{"compound": "Zr4Ir2Co", "space_group": "R-3m", "method": "PBEsol+DMFT", "electronic heat capacity coefficient γ [mJ/(mol K²)]": 27.496}
{"compound": "SrIn2H2", "space_group": "P-3m1", "method": "PET-OMAD-S (machine-learned potential)", "lowest optical phonon at the zone centre (negative if imaginary) [cm⁻¹]": 75.02, "mean linear thermal expansion coefficient at 300 K [10⁻⁶/K]": 13.38, "mean Grüneisen parameter at 300 K": 0.840, "heat capacity at constant pressure at 300 K [J/(mol K)]": 96.70, "entropy at 298.15 K [J/(mol K)]": 154.55}
{"compound": "K2BaV3F12", "space_group": "C2/m", "method": "r2SCAN+U", "energy above hull [meV/atom]": 33, "states at Fermi level [per eV per atom]": 0.18, "unenhanced Sommerfeld coefficient [mJ/(mol K²)]": 7.6, "density [g/cm³]": 3.41}
{"compound": "LaFeIrSi2", "space_group": "I-4m2", "method": "r2SCAN", "energy above hull [meV/atom]": 31, "cohesive energy [eV/atom]": 5.81, "states at Fermi level [per eV per atom]": 0.59, "unenhanced Sommerfeld coefficient [mJ/(mol K²)]": 7.00, "density [g/cm³]": 8.53, "formation energy with spin-orbit coupling [eV/atom]": -0.795}